Calculated properties

According to DFT (r2SCAN), Y4GeCBi (space group Cmcm) has a bismuth electric field gradient (V_zz) of -22.0 ×10²¹ V/m², a bismuth electric field gradient (EFG) asymmetry parameter of 0.17, a Bi quadrupolar coupling magnitude of 225 MHz and a Bi NQR frequency ν_NQR (highest line) of 37.4 MHz. According to DFT (r2SCAN), hcp Ag (space group P63/mmc) has an a-axis plasma energy of 9.3 eV and a Drude plasma energy ħω_p in the c direction of 9.2 eV. In the lab, Ag (Fm-3m) shows a plasma energy of 9 eV (approximate, Drude plasma energy). At the HSE06+D3(BJ) level, Cu2VTeS3 (space group Cm) (+1.5% (001) biaxial strain, out-of-plane dimension fixed) shows a computed band gap E_g of 0.0 eV. According to r²SCAN+U, Cs2CaU2O7 (space group I4/mmm) has a formation energy from the elements of -3.1 eV atom⁻¹. According to DFT (r2SCAN), the (001) surface of LaZn2Al (space group Cmcm) (ending in Zn over LaAl) has a perpendicular relaxation of the outermost zinc atoms away from the slab's central plane of -0.18 Å. According to r²SCAN+rVV10 with HSE06 band edges, a P-on-Se substitution (P_Se) in Nb2Se9 (space group P-1) (Wyckoff 2i, x = 0.08, y = 0.84, z = 0.17, growth conditions giving the defect its lowest formation energy) has a defect formation energy at the valence band maximum (q = +1) of 0.86 eV, a defect formation energy at the valence band maximum (q = 0) of 1.01 eV and a defect formation energy at the valence band maximum (q = -1) of 1.84 eV. According to r²SCAN with HSE06 band edges, a Lu interstitial (Lu_i) in X2-LSO has a zero-phonon line for hole capture in charge state +2 of 4.61 eV, a lattice relaxation energy for hole capture by the +2 charge state of 1.00 eV, an avg. phonon energy (h⁺ capture at q = +2) of 66 meV, a lower-bound estimate of the Huang–Rhys parameter S for hole trapping in charge state +2 of 15.1 and an E_em (radiative h⁺ capture, initial charge +2) of 3.61 eV. According to DFT (r2SCAN), Cu2MnGeS4 (space group Pmn2_1) has a ΔE_hull of 0.0 meV per atom, an atomization energy per atom of 3.93 eV atom⁻¹ and a crystal density of 4.18 g/cm3. Experiment gives it a density of 4.11 g/cm³ (orthorhombic, X-ray density). According to the study of doping limits (r²SCAN, against HSE06's band edges), KSrSiTe3 (space group Cmce) has an n-type pinning energy below the CBM of 1.37 eV. According to r²SCAN+rVV10, AgCu2TaSe4 (space group P-42m) (at 600 K) has an ω at 50% κ_ph accumulation of 26 cm^-1 and an ω at 90% κ_ph accumulation of 49 cm^-1. At the DFT (r2SCAN) level, Aurivillius-phase strontium bismuth tantalate (space group Cmc2_1) shows a phonon frequency ω of the mode with the highest Raman intensity of 188 cm^-1, a percentage contribution of the strongest mode to the total integrated Raman intensity of 7, a Raman efficiency dS/dΩ of the most intense line of 130 ×10⁻⁹ per cm per sr, a summed Raman efficiency ΣS_i (all peaks) of 1800 ×10⁻⁹ per cm per sr and a directionally averaged high-frequency permittivity of 5.18. Experimentally, SrBi2Ta2O9 (Cmc21) has an electronic permittivity of 5.3. At the DFT (r2SCAN) level, ordered InP0.2As0.4Sb0.4 (space group Imm2) shows a lowest optical phonon frequency at Γ (imaginary shown as negative) of 40.13 cm^-1, a mean κ_lat (T = 300 K) of 11.84 W/(m K) and a directionally averaged lattice thermal conductivity at 300 K without isotope scattering of 11.87 W/(m K). At the r²SCAN+rVV10 level, Na2TlIn3I6 (space group C2/m) shows a computed E_g^dir of 2.12 eV and a computed SOC-corrected band gap of 1.84 eV. At the hybrid DFT (HSE06) level, the (001) surface of In5As3Sb2 (space group C2/m) (13.1 Å film) shows a density of states N(E) averaged over approximately E_F ± 0.2 eV of 0.318 states/eV per atom. At the HSE06 + spin-orbit coupling level, electron transport in rock-salt barium oxide shows a thermopower S with 1e+18 carriers/cm³ at 600 K of -602 uV/K, a thermopower S with 1e+19 carriers/cm³ at 600 K of -405 uV/K, a thermopower S with 1e+20 carriers/cm³ at 600 K of -214 uV/K and a thermopower S with 1e+21 carriers/cm³ at 600 K of -69 uV/K. According to r²SCAN shifted to the HSE06 gap, GaSbO4 (gallium antimonate) (space group Cmmm) has a refractive index n along [100] at λ = 589 nm of 1.98, a n (E ∥ b, λ = 589 nm) of 1.93 and a refractive index at 589 nm for light polarized along c of 2.01. At the DFT (r2SCAN) level, Mg5Zn (space group Amm2) shows a formation energy from the elements of 0.0 eV atom⁻¹. At the r²SCAN+rVV10 level, Cs3Pb2MgBr9 (space group P-3m1) shows a minimum magnesium–bromine bond distance d_min of 2.65 Å, a minimum lead–bromine bond distance d_min of 2.93 Å and a minimum cesium–bromine bond distance d_min of 4.01 Å. According to DFT (r2SCAN), MnPd5Ga (space group P4/mmm) has a mean Bader atomic volume of manganese of 11.1 Å^3, a mean Bader atomic volume of palladium of 17.3 Å^3 and a mean Bader atomic volume of gallium of 11.3 Å^3. According to r²SCAN+rVV10, ordered Ga0.5Al0.5SiAs (space group P3m1) has a crystal density of 3.85 g/cm3, a formation energy with respect to competing phases of 35 meV per atom and an atomization energy per atom of 4.07 eV atom⁻¹. According to hybrid DFT (HSE06), MgCdGa4S8 (space group P-4) has a computed band gap E_g of 3.5 eV. At the hybrid DFT (HSE06) level, Ag3BiTe3 (space group R-3) shows a computed band gap E_g of 1.3 eV. At the r²SCAN+rVV10 level, Na2PbBiCl8 (space group P2/m) shows a formation energy from the elements of -1.4 eV atom⁻¹. According to HSE06 + spin-orbit coupling, electrons in Ca2WO5 (space group P21/c) has a thermopower S with 1e+18 carriers/cm³ at 300 K of -684 uV/K, a thermopower S with 1e+19 carriers/cm³ at 300 K of -486 uV/K, a thermopower S with 1e+20 carriers/cm³ at 300 K of -297 uV/K and a thermopower S with 1e+21 carriers/cm³ at 300 K of -132 uV/K.